Computed values

r²SCAN gives HfInPt (P-62c) a cell volume V (Z = 6) of 344.5 Å³ and a volume per atom of 19.14 Å³.